Calculated properties

r2SCAN+rVV10 run on BaLa2S4 (Cmcm, orthorhombic) finished: shear modulus of elasticity = 24.8 GPa, Young modulus = 65.2 GPa, Poisson's ratio σ = 0.31, density = 4.43 g/cc, bulk modulus (K) = 58.2 GPa, universal anisotropy = 0.50; vs experiment: BaLa2S4 (Th3P4 type, I-43d): density 5.09 g/cm³ (X-ray density)
r2SCAN+rVV10 run on BaBiP (Cmcm) finished: spectral reflectance R(λ) at 450 nm = 36 %, spectral reflectance R(λ) at 550 nm = 57 %, spectral reflectance R(λ) at 633 nm = 67 %, spectral reflectance R(λ) at 650 nm = 68 %
r2SCAN with HSE06's shift run on amorphous (Ta2O5)0.504(SiO2)0.256(TiO2)0.241 (remark: a learned potential made the glass) finished: theoretical E_g (Tauc) = 4.551 eV, n(633 nm) = 2.062
r²SCAN run on double perovskite Sr2LuIrO6 finished: elastic stiffness constant C11 = 235 GPa, elastic stiffness constant C12 = 134 GPa, elastic stiffness constant C13 = 114 GPa, elastic stiffness constant C22 = 236 GPa, elastic stiffness constant C23 = 94.8 GPa, elastic stiffness constant C33 = 269 GPa
HSE06 run on Na2CuSb (Cmcm) finished: theoretical lowest direct bandgap = 1.26 eV
GGA-PBEsol run on MoO3 (P63), -1.2% biaxial strain in the (10-10) plane finished: theoretical bandgap energy = 2.08 eV; vs experiment: unstrained MoO3 (Pnma): band gap 2.9 eV (direct)
r²SCAN run on NaAg2Bi3S6 (C2/m, monoclinic) finished: Na-site V_zz = 0.10 ×10²¹ V/m², EFG asymmetry (Na) = 0.03, magnitude of e²qQ/h at the Na site = 0.252 MHz, position of the highest-frequency peak in the sodium NQR spectrum = 0.126 MHz, Ag-site V_zz = -0.65 ×10²¹ V/m², EFG asymmetry (Ag) = 0.65
GAM run on CrRu2ZnN (P4/mmm) finished: electronic DOS in a window of about ±0.2 eV centered on the Fermi energy = 0.521 states/eV per atom, DOS spin polarization near E_F = 40.79 %, shear modulus (VRH average) = 116.2 GPa, Young's modulus E in the Hill approximation = 285.8 GPa, elastic constant C11 = 362.5 GPa, elastic constant C12 = 107.5 GPa
r2SCAN+rVV10 run on SnO2(100) (P4_2/mnm) deposited on Ta3N5(001) (Cmcm) finished: work of separation = 1.05 J m⁻², shortest distance across the interface = 2.06 Å, interfacial dipole energy = 0.857 eV
GGA-PBEsol run on Ba3Sr3BiSb2Cl3 (Cm, monoclinic) (remark: doubtful) finished: electron band mass = 0.40 mₑ
r²SCAN run on Cu3AsS4 (P-43m, cubic), single lanthanum impurity atom (remark: it replaces As; with a chemical potential of -0.7 eV for the replaced atom) finished: enthalpy of solution from the pure element = -5.15 eV
r2SCAN+D3(BJ) run on WHfS2Te2 (P-3m1), at 3 GPa finished: theoretical bandgap energy = 0.00 eV
GGA-PBEsol run on Fe2Ir4Au3 (C2/m, monoclinic) finished: V/N = 14.5 Å³ per atom
PBEsol+D3(BJ) run on CFN (I4mm, tetragonal), at 4 gigapascals finished: theoretical lowest direct bandgap = 6.013 eV
HSE06, as a correction to r2SCAN+rVV10 run on (101) CuAlSeS surface (I2_12_12_1, orthorhombic) (remark: from the mean of two faces 0.4 eV apart) finished: surface IP (HSE06) = 6.19 eV, electron affinity χ of the lowest-energy surface calculated with HSE06 = 3.43 eV
r2SCAN+U run on BaV10O17 (C2/c, monoclinic) finished: ΔE_hull = 0.0 meV/atom, density = 5.03 g/cc